Calculated properties

Crystal & Space group & Case & Theory & Remark & Result \\
\hline
Nb3MoRu2 & P4/mmm & +0.75% uniaxial strain along [001] & WC & - & spectral reflectance at 589 nm 65.63 %; real refractive index (589 nm) 4.095; k at 589 nm 4.658; real refractive index (193 nm) 0.867; k at 193 nm 2.996 \\
LiSi$_{2}$N$_{3}$ & Cmc2$_{1}$ & - & r2SCAN & - & excess energy of the non-polar reference phase over the polar crystal 287 meV/atom \\
Ta$_{4}$Mn$_{3}$Fe & Pmmm & - & r2SCAN & - & absorption cross section per unit volume of a small sphere in water from 400 to 700 nm 7.3 μm²/μm³; absorption cross section per unit volume of a small sphere in water from 700 to 1350 nm 2.8 μm²/μm³ \\
SrBiAs & P21/m & - & r2SCAN+rVV10 & - & shear modulus μ 21.8 GPa; E 55.0 GPa; negative ratio of transverse to axial strain 0.26; crystallographic density D$_{x}$ 6.83 g cm⁻³; inverse volume compressibility 36.2 GPa; universal anisotropy factor A$_{U}$ 0.97 \\
Gd$_{4}$CoAt$_{5}$ & P$\bar{1}$ & 155Gd Mössbauer resonance & r2SCAN+rVV10 & - & average isomer shift relative to the SmPd$_{3}$ source 0.41 mm/s \\
Ta$_{2}$Ni$_{2}$Ir & P4/mbm & - & r2SCAN & - & (ρλ)_max (worst transport axis) 35.2 ×10⁻¹⁶ Ω m² \\
Zr$_{6}$PtO & P$\bar{1}$ & - & r2SCAN & - & bulk elastic modulus 114 GPa \\
LaAuSi$_{2}$ & R$\bar{3}$m & - & PBEsol & - & resistivity ρ at 300 K 43.1 μΩ cm \\
CsBiMgBr$_{6}$ & P312 & - & r2SCAN+rVV10 & - & bulk elastic modulus 15 GPa \\
YbCmTe$_{3}$ & Cmcm & - & r2SCAN+rVV10 & - & avg. Bader charge (Yb) 1.59 e; mean net Bader charge per curium atom 1.64 e; avg. Bader charge (Te) -1.08 e \\
Ca3Ga11 & Immm & - & r2SCAN & - & heat of formation -0.39 eV per atom \\
cubic Na$_{2}$WO$_{4}$ & - & - & r2SCANh & - & calculated band-gap energy 6.67 eV \\
SrAl$_{2}$(SeO$_{3}$)$_{4}$ & P$\bar{1}$ & - & HSE06 & - & calculated band-gap energy 5.66 eV \\
ZrNbSb & Pnma & (100) facet, 7.3 Å slab & optB88-vdW & doubtful: it includes the strain energy of another functional's geometry & surface energy γ 2.14 J/m^2 \\
NiGeTe & P2$_{1}$/c & - & r2SCAN & - & Im ε$_{inter}$ at ħω = 3 eV 21; Im ε$_{inter}$ at ħω = 5 eV 7.8 \\
YInMo2O8 & P-3m1 & - & r2SCAN+U & - & B/G 2.48; speed of longitudinal sound waves 3.72 km/s; transverse sound velocity 1.90 km/s; v$_{m}$ 2.13 km/s; Debye temperature T$_{D}$ 237 K; minimal lattice thermal conductivity (k$_{min}$) 0.58 W/m·K \\
CoNi2PdN & P4/mmm & - & r2SCAN & metallic, and in good metals electrons carry most of the heat & B/G 2.72; speed of longitudinal sound waves 5.97 km/s; transverse sound velocity 2.96 km/s; v$_{m}$ 3.32 km/s; Debye temperature T$_{D}$ 448 K; minimal lattice thermal conductivity (k$_{min}$) 1.4 W/m·K \\
Ti5Pt3O & P63/mcm & - & r2SCAN & - & mean atomic volume 14.4 Å³/atom \\
TaV$_{3}$B$_{4}$ & P$\bar{1}$ & - & LDA & doubtful: it includes the strain energy of another functional's geometry & energy relative to the Cm ordering 3.394 meV/atom \\
Tl$_{4}$Ni$_{7}$(PO$_{4}$)$_{6}$ & Cm & - & r2SCAN+U & - & Tl 6s orbital occupancy per atom 1.8; occupied Tl 6s band center relative to the valence band maximum -2.58 eV; Tl 6p orbital occupancy per atom 0.6; occupied Tl 6p band center relative to the valence band maximum -3.75 eV; Ni 3d orbital occupancy per atom 8.2; occupied Ni 3d band center relative to the valence band maximum -2.83 eV \\
LaRu$_{2}$GeP & I4mm & - & HSE06 & - & calculated band-gap energy 0.00 eV \\
BaCuPuS3 & Cmcm & - & r2SCAN & - & avg. Bader charge (Ba) 1.49 e; avg. Bader charge (Cu) 0.41 e; avg. Bader charge (Pu) 1.78 e; avg. Bader charge (S) -1.23 e \\
DyHCl$_{2}$ & P6$_{3}$/mmc & - & HSE06 & 4f levels left out & calculated minimum direct band gap 5.39 eV \\
cubic GaSb (110) on a monoclinic SrNb$_{2}$O$_{6}$ (010) substrate & - & - & r2SCAN+rVV10 & - & W$_{sep}$ 0.336 J/m^2; minimum interfacial distance 1.92 Å; interfacial dipole shift 0.641 eV \\
LaYMo2N6 & P1 & - & r2SCAN & - & heat of formation -1.06 eV per atom \\
cubic BAs & F-43m & As on B's site next to Be on B's site & HSE06 & - & association energy (E$_{F}$ at the VBM, positive if bound) 0.91 eV; association energy (E$_{F}$ at midgap, positive if bound) 0.83 eV; association energy (E$_{F}$ at the CBM, positive if bound) 0.18 eV; association energy (neutral pair from neutral constituents, positive if bound) 1.82 eV \\
Ba$_{3}$Sr$_{3}$Sb$_{2}$N$_{2}$ & P6$_{3}$/mmc & O$_{\mathrm{Sb}}$ center, lattice site 2a (0 0 0), growth environment most favourable for its incorporation & r2SCAN+rVV10 with HSE06 band edges & further charges may be stable & formation energy ΔE$_{f}$ with the Fermi level at the center of the bandgap 2.10 eV \\
YMgNi & P$\bar{6}$2m & - & r2SCAN & - & EFG V$_{zz}$ (Y) 1.62 ×10²¹ V/m²; η$_{Q}$(Y) 0.20; EFG V$_{zz}$ (Mg) 0.49 ×10²¹ V/m²; η$_{Q}$(Mg) 0.81; magnitude of the Mg quadrupole coupling constant 2.35 MHz; maximum magnesium nuclear quadrupole resonance (NQR) frequency 0.641 MHz \\
amorphous Sn$_{9}$Ge$_{11}$Te$_{39}$S$_{41}$ (at.%) & - & - & r2SCAN with HSE06's shift & a learned potential made the glass; this method failed a lab check: Tauc gap, between like materials & calculated Tauc band gap 0.916 eV \\
NaSr$_{2}$ & I4/mmm & - & r2SCAN & - & mean atomic volume 50.2 Å³/atom \\
Rb$_{3}$HoTm$_{2}$O$_{6}$ & C2/m & - & r2SCAN & 4f levels left out & distance to the convex hull 1 meV/atom; crystallographic density D$_{x}$ 7.17 g cm⁻³ \\
AlFe2Nd(001) surface & Pmma & - & r2SCAN & - & surface energy γ 0.91 J/m^2 \\